Simulation summary

According to LDA, NaCaInF6 [P3] has a conventional cell volume of 98.71 Å³ and a number of formula units Z of 1.
According to r2SCAN, Cs2KInI6 [Fm-3m] has a conventional cell volume of 1952 Å³, a number of formula units Z of 4 and a volume per atom of 48.81 Å³.
According to MACE-MPA-0+D3(BJ) (machine-learned potential), GeSbSe [C2/m] has a cell volume of 320.7 Å³ and a number of formula units Z of 4.
According to r2SCAN+rVV10, K3La3ZrSe8 [R-3m] has a cell volume (hexagonal axes, Z = 3) of 1464 Å³.